DFT results

Experimentally, YPO4 (I41/amd) has a band gap of 8.1 eV. According to r2SCAN, zircon-type YPO₄ has a calculated band gap of 6.60 eV.
According to DSH, GaCl3 (P-1) has a calculated band gap of 7.69 eV.
According to HSE06, Sr₆YSc(BO₃)₆ (R3̄) has a calculated band gap of 6.55 eV.
According to HSE06, Ta₂NiAl₃ (P6₃/mmc) (at 20 gigapascals) has a calculated band gap of 0.00 eV.
According to HSE06, Zn2AsCl (I-42d) has a calculated band gap of 2.26 eV.
According to r2SCAN+SOC, CaRu4Sn6 (I-42m) has a calculated band gap of 0.00 eV.
At the HSE06 level, SnPb₃O₄ (I4mm) shows a calculated band gap of 1.96 eV.
According to r2SCANh, Cs2KRbCa4Sb4 (I4mm) has a calculated band gap of 2.39 eV.
According to HSE06, CsAs₄N₃O₆ (P6/mmm) ([11̄00]–[112̄0] shear strain: +1.8%) has a calculated band gap of 3.87 eV.
According to DSH, CsH₂SI (Pmma) has a calculated band gap of 6.56 eV.
According to HSE06, scheelite-type EuMoO₄ has a calculated band gap of 0.89 eV.
According to revM06, Sc₂SnTe (I4̄2d) has a calculated band gap of 2.07 eV.